Task: estimate the r2SCAN+rVV10 result for C₁₂H₁₂AgN₃O₅ in P1̄, triclinic.
Answer: electron effective mass at 16° from the a axis 4.2 m_0, effective mass of electrons at an angle of 5° to [11̄1̄] 8.1 m_0 and effective mass of electrons (24° from the normal to the a–c plane) 37 m_0

Task: estimate the r2SCAN+rVV10 result for amorphous Ti₁₅.₄Ta₈Hf₂.₂Te₆.₄O₆₈ (remark: a learned potential made the glass; this method failed its lab check; its conductivities tend to be low).
Answer: thermal conductivity (Allen-Feldman, 300 K) 0.726 W/(m·K) and heat diffusivity at 300 K 0.317 mm²/s

Q: What does HSE06 give for a Sn dopant on a Hf site adjacent to an In dopant on a Hf site in baddeleyite-type HfO₂ (remark: the host may rearrange around In_Hf–Sn_Hf(+1); the host may rearrange around In_Hf(+1))?
A: The pair binding energy (positive means attraction) for Fermi level at the host's own trapped hole's level is -0.02 eV.

Task: estimate the r2SCAN result for Fe₂₂TiB₆ in Fm3̄m, cubic.
Answer: site-resolved magnetic moment (Ti) -0.88 μ_B and site-resolved magnetic moment (B) -0.22 μ_B

Task: estimate the r2SCAN+U result for Mo₂Mg₃O₆ in C2/m, monoclinic.
Answer: magnetic moment per atom 0.00 μB/atom

Q: What does r2SCAN give for CsSO3F in P21/c?
A: The E_form is -1.99 eV atom⁻¹.

Q: What does r2SCAN+rVV10 give for GeSbP in Pm?
A: The electron effective mass m_n* (density of states) is 0.84 m_0, the effective density of states at the conduction band edge at 300 K is 1.9e+19 cm⁻³, the energy difference between the first and second conduction bands is 0.44 eV, the effective mass of a hole (m*_h) is 0.40 m_0, the DOS effective mass m*_DOS (holes) is 1.3 m_0 and the valence-band effective DOS at 300 K is 3.8e+19 cm⁻³.

Task: estimate the r2SCAN+rVV10 result for Sr₆N₃I₂Cl in P3̄m1, trigonal.
Answer: ∂E_g/∂p -37.8 meV/GPa, calculated change in band gap per unit volumetric strain 1.91 eV, calculated volume deformation potential of the minimum direct band gap 1.91 eV and bulk modulus B 50.6 GPa

Q: What does r2SCAN give for Zn₂NF in I4̄2d, tetragonal?
A: The ordinary refractive index is 2.146 and the refractive index for light polarized along the c axis is 2.131.

Q: What does r2SCAN+U give for NbMnO₄ in C2/m, monoclinic (for T = 300 K)?
A: The median phonon group velocity (heat-carrying modes, κ_max direction) is 2.7 km s⁻¹ and the median lifetime of heat-carrying phonons along the direction of highest thermal conductivity is 7.2 ps.

Task: estimate the r2SCAN result for ZnMgY in Pnma, orthorhombic.
Answer: optical dielectric constant (real part, 633 nm) 0.92 and ε″(633 nm) 14

Task: estimate the r2SCAN result for Ca₂SrO₃ in P3̄m1, trigonal.
Answer: temperature coefficient of the conduction band edge at 300 K (fixed lattice) -0.07 meV/K, CBM ZPR (fixed lattice) -139 meV and CBM renormalization at 300 K without thermal expansion -141 meV

Q: What does MACE-MPA-0 (machine-learned potential) give for AgCuCs₃I in Pmma, orthorhombic (periodic 2/2 multilayer)?
A: The V/N is 46.5 Å³/atom.

Q: What does r2SCAN+SOC give for A15 SnTa₃?
A: The mean density of states in a window of roughly ±0.4 eV centred on E_F is 0.969 states/eV per atom.

Q: What does r2SCAN give for WB₆C₆N₆ in R3̄, rhombohedral?
A: The magnetic moment per atom is 0.00 μB/atom.

Task: estimate the r2SCAN result for Co₂IrTi₃ in P3̄m1, trigonal (remark: doubtful: it includes the strain energy of another functional's geometry).
Answer: E_form -0.64 eV atom⁻¹

Q: What does AM05 give for VTaZn₃O₈ in Cmc2₁, orthorhombic (remark: doubtful)?
A: The CBM effective mass is 4.23 m_0.

Task: estimate the r2SCAN result for InRh₂La₆ in C2/m, monoclinic.
Answer: spectral width of the indefinite-permittivity range 0.00 eV and mean ε2 over 800–2500 nm (interband only, no Drude term) 45

Task: estimate the r2SCAN+rVV10 result for RbKCd2Cl6 in Cmcm.
Answer: average Bader volume of Rb 25.9 Å3, average Bader volume of K 22.0 Å3, average Bader volume of Cd 18.6 Å3 and average Bader volume of Cl 33.5 Å3

Task: estimate the r2SCAN result for CeAl4 in I4/mmm.
Answer: electronic DOS at the Fermi energy 0.74 per eV per atom

Task: estimate the r2SCAN+D3(BJ)-ATM result for ScLuRb₂S₄ in P2/m, monoclinic.
Answer: lowest zone-center optical phonon frequency (negative if imaginary) 66.81 1/cm, average high-frequency dielectric constant 4.858 and static refractive index n(0) averaged over directions 2.204

Task: estimate the r2SCAN+rVV10 result for Bi₄Pd₃Ce₃ in I4̄3d, cubic.
Answer: volume magnetization μ_0M 0.037 T and electron spin polarisation at ε_F 13 %

Task: estimate the r2SCAN with spin–orbit coupling result for holes in ordered In₀.₅Al₀.₅N in Pna2₁, orthorhombic.
Answer: absolute Seebeck coefficient S(T = 900 K) at doping level N = 1e+18 cm⁻³ 826 μV K⁻¹, absolute Seebeck coefficient S(T = 900 K) at doping level N = 1e+19 cm⁻³ 628 μV K⁻¹, absolute Seebeck coefficient S(T = 900 K) at doping level N = 1e+20 cm⁻³ 430 μV K⁻¹ and absolute Seebeck coefficient S(T = 900 K) at doping level N = 1e+21 cm⁻³ 238 μV K⁻¹

Task: estimate the LDA (VWN) result for MgSe₂ in P6₃/mmc, hexagonal.
Answer: calculated bandgap energy 0.00 eV

Task: estimate the HSE06 result for AuLi₂PS₄ in I4̄, tetragonal.
Answer: calculated E_g^dir 3.07 eV, calculated band gap with SOC 3.01 eV and calculated min. direct gap (incl. SOC) 3.01 eV

Q: What does HSE06+BSE give for ordered KCl₀.₅Br₀.₅ in P4/mmm, tetragonal?
A: The binding energy E_b of the lowest-energy direct exciton is 1.011 eV, the E_X (lowest bright state) is 4.863 eV and the index of refraction at 589 nm (excitons included) is 1.746.

Task: estimate the WC result for CdSn4Se5 in I4/mmm.
Answer: calculated bandgap energy 0.00 eV

Task: estimate the r2SCAN result for RhIrAl4 in C2/m.
Answer: 4d-projected local density of states at the Fermi level per eV per rhodium atom 0.24, 5d-projected local density of states at the Fermi level per eV per iridium atom 0.26 and 3p-projected local density of states at the Fermi level per eV per aluminum atom 0.13

Q: What does r2SCAN+rVV10 give for ScBeCsSe₃ in Cmcm, orthorhombic?
A: The convex hull distance ΔE_hull is 0.0 meV/atom, the E_coh is 4.42 eV atom⁻¹ and the ρ_calc is 4.48 g/cm³.

Task: estimate the r2SCAN result for Ta5Nb5W2 in C2/m.
Answer: ρλ figure of merit along the worst transport axis 9.18 ×10⁻¹⁶ Ω m²

Q: What does r2SCAN give for BiRhDy in P6̄2m, hexagonal?
A: The 11 component of the elastic stiffness tensor in Voigt notation is 169 GPa, the 12 component of the elastic stiffness tensor in Voigt notation is 90.5 GPa, the 13 component of the elastic stiffness tensor in Voigt notation is 77.5 GPa, the 33 component of the elastic stiffness tensor in Voigt notation is 143 GPa and the 44 component of the elastic stiffness tensor in Voigt notation is 51.9 GPa.

Task: estimate the r2SCAN result for Pt₆Mg₅Ge in Cmmm, orthorhombic.
Answer: ρλ figure of merit along the worst transport axis 22.4 ×10⁻¹⁶ Ω m²